First-principles data

Y2In5Ga in Pbam, #55
functional: DFT (r2SCAN)
hull distance: 25 meV/atom
cohesive energy per atom: 3.40 eV atom⁻¹
N(EF): 0.45 per eV per atom
bare Sommerfeld coefficient: 8.56 mJ/(mol K²)
volumetric mass density: 7.18 g/cm^3

Tl4SeS in C2/m, #12
functional: r2SCAN+rVV10
hull distance: 19 meV/atom
cohesive energy per atom: 2.93 eV atom⁻¹
N(EF): 0.06 per eV per atom
bare Sommerfeld coefficient: 0.78 mJ/(mol K²)
volumetric mass density: 8.36 g/cm^3
spin-orbit-corrected formation energy per atom: -0.336 eV atom⁻¹

CuPu3S6 in Cmc21
functional: DFT (r2SCAN)
hull distance: 7 meV/atom
cohesive energy per atom: 4.83 eV atom⁻¹
N(EF): 0.84 per eV per atom
bare Sommerfeld coefficient: 19.7 mJ/(mol K²)
volumetric mass density: 7.29 g/cm^3
spin-orbit-corrected formation energy per atom: -1.701 eV atom⁻¹

RbNaHg2Sb2 in P-3m1, #164
functional: r2SCAN+rVV10
hull distance: 9 meV/atom
cohesive energy per atom: 1.90 eV atom⁻¹
N(EF): 0.05 per eV per atom
bare Sommerfeld coefficient: 0.66 mJ/(mol K²)
volumetric mass density: 6.68 g/cm^3
spin-orbit-corrected formation energy per atom: -0.415 eV atom⁻¹

La12InSi5 in Immm, #71
functional: DFT (r2SCAN)
hull distance: 22 meV/atom
cohesive energy per atom: 4.62 eV atom⁻¹
N(EF): 0.81 per eV per atom
bare Sommerfeld coefficient: 34.6 mJ/(mol K²)
volumetric mass density: 5.75 g/cm^3

Y3ScP4 in Cmmm
functional: DFT (r2SCAN)
hull distance: 24 meV/atom
cohesive energy per atom: 5.54 eV atom⁻¹
N(EF): 0.08 per eV per atom
bare Sommerfeld coefficient: 1.52 mJ/(mol K²)
volumetric mass density: 4.12 g/cm^3

KHg2F7 in Cmmm
functional: DFT (r2SCAN)
hull distance: 74 meV/atom
cohesive energy per atom: 2.39 eV atom⁻¹
N(EF): 0.27 per eV per atom
bare Sommerfeld coefficient: 6.3 mJ/(mol K²)
volumetric mass density: 5.68 g/cm^3
spin-orbit-corrected formation energy per atom: -1.608 eV atom⁻¹

Y4Co2Zn3 in P2/m, #10
functional: DFT (r2SCAN)
hull distance: 59 meV/atom
cohesive energy per atom: 3.62 eV atom⁻¹
N(EF): 0.60 per eV per atom
bare Sommerfeld coefficient: 12.69 mJ/(mol K²)
volumetric mass density: 5.98 g/cm^3

Y2AgSn in Amm2
functional: DFT (r2SCAN)
hull distance: 68 meV/atom
cohesive energy per atom: 4.19 eV atom⁻¹
N(EF): 0.50 per eV per atom
bare Sommerfeld coefficient: 4.72 mJ/(mol K²)
volumetric mass density: 6.31 g/cm^3
spin-orbit-corrected formation energy per atom: -0.603 eV atom⁻¹

ScRhP in P-62m, #189
functional: DFT (r2SCAN)
hull distance: 7 meV/atom
cohesive energy per atom: 5.67 eV atom⁻¹
N(EF): 0.62 per eV per atom
bare Sommerfeld coefficient: 4.41 mJ/(mol K²)
volumetric mass density: 6.58 g/cm^3

CaCu4Zn in F-43m, #216
functional: DFT (r2SCAN)
hull distance: 63 meV/atom
cohesive energy per atom: 3.28 eV atom⁻¹
N(EF): 0.57 per eV per atom
bare Sommerfeld coefficient: 8.10 mJ/(mol K²)
volumetric mass density: 6.81 g/cm^3

Y6RhAs2 in P-62m, #189
functional: r2SCAN+rVV10
hull distance: 86 meV/atom
cohesive energy per atom: 5.17 eV atom⁻¹
N(EF): 0.40 per eV per atom
bare Sommerfeld coefficient: 8.46 mJ/(mol K²)
volumetric mass density: 5.85 g/cm^3

Ti3Ru4Ge in Pmmm
functional: DFT (r2SCAN)
hull distance: 47 meV/atom
cohesive energy per atom: 6.14 eV atom⁻¹
N(EF): 0.14 per eV per atom
bare Sommerfeld coefficient: 2.64 mJ/(mol K²)
volumetric mass density: 9.11 g/cm^3

Hf2Ag in I4/mmm, #139
functional: DFT (r2SCAN)
hull distance: 0.0 meV/atom
cohesive energy per atom: 5.30 eV atom⁻¹
N(EF): 0.37 per eV per atom
bare Sommerfeld coefficient: 2.58 mJ/(mol K²)
volumetric mass density: 12.58 g/cm^3
spin-orbit-corrected formation energy per atom: -0.106 eV atom⁻¹

La2Pa2Se7 in Imm2, #44
functional: r2SCAN+rVV10
hull distance: 38 meV/atom
cohesive energy per atom: 5.70 eV atom⁻¹
N(EF): 0.18 per eV per atom
bare Sommerfeld coefficient: 4.6 mJ/(mol K²)
volumetric mass density: 7.53 g/cm^3
spin-orbit-corrected formation energy per atom: -1.963 eV atom⁻¹

Sc2GaC in C2/c, #15
functional: DFT (r2SCAN)
hull distance: 70 meV/atom
cohesive energy per atom: 5.25 eV atom⁻¹
N(EF): 0.51 per eV per atom
bare Sommerfeld coefficient: 4.76 mJ/(mol K²)
volumetric mass density: 4.13 g/cm^3

Ba2LaS3 in P-3m1, #164
functional: r2SCAN+rVV10
hull distance: 29 meV/atom
cohesive energy per atom: 5.41 eV atom⁻¹
N(EF): 0.29 per eV per atom
bare Sommerfeld coefficient: 4.08 mJ/(mol K²)
volumetric mass density: 4.77 g/cm^3

SrNi2Al in R-3m, #166
functional: DFT (r2SCAN)
hull distance: 61 meV/atom
cohesive energy per atom: 4.00 eV atom⁻¹
N(EF): 0.55 per eV per atom
bare Sommerfeld coefficient: 5.20 mJ/(mol K²)
volumetric mass density: 4.89 g/cm^3

Sc4Pt2Cu in R-3m, #166
functional: DFT (r2SCAN)
hull distance: 35 meV/atom
cohesive energy per atom: 5.37 eV atom⁻¹
N(EF): 0.69 per eV per atom
bare Sommerfeld coefficient: 11.41 mJ/(mol K²)
volumetric mass density: 7.79 g/cm^3
spin-orbit-corrected formation energy per atom: -0.897 eV atom⁻¹

U3Fe2Ge7 in Cmmm, #65
functional: DFT (r2SCAN)
hull distance: 9 meV/atom
cohesive energy per atom: 4.72 eV atom⁻¹
N(EF): 0.60 per eV per atom
bare Sommerfeld coefficient: 16.9 mJ/(mol K²)
volumetric mass density: 9.96 g/cm^3
spin-orbit-corrected formation energy per atom: -0.315 eV atom⁻¹

Ca2PtCuN in P4/mmm, #123
functional: DFT (r2SCAN)
hull distance: 89 meV/atom
cohesive energy per atom: 4.43 eV atom⁻¹
N(EF): 0.10 per eV per atom
bare Sommerfeld coefficient: 1.15 mJ/(mol K²)
volumetric mass density: 6.65 g/cm^3
spin-orbit-corrected formation energy per atom: -0.684 eV atom⁻¹

ScZn4Al in C2/m
functional: DFT (r2SCAN)
hull distance: 45 meV/atom
cohesive energy per atom: 2.51 eV atom⁻¹
N(EF): 0.29 per eV per atom
bare Sommerfeld coefficient: 4.08 mJ/(mol K²)
volumetric mass density: 5.83 g/cm^3

ZnAlCr4S8 in F-43m
functional: DFT (r2SCAN)
hull distance: 20 meV/atom
cohesive energy per atom: 4.12 eV atom⁻¹
N(EF): 0.31 per eV per atom
bare Sommerfeld coefficient: 10.4 mJ/(mol K²)
volumetric mass density: 3.69 g/cm^3

TaCoSi in P2_1/m, #11
functional: DFT (r2SCAN)
hull distance: 43 meV/atom
cohesive energy per atom: 6.42 eV atom⁻¹
N(EF): 0.33 per eV per atom
bare Sommerfeld coefficient: 2.31 mJ/(mol K²)
volumetric mass density: 11.34 g/cm^3
spin-orbit-corrected formation energy per atom: -0.634 eV atom⁻¹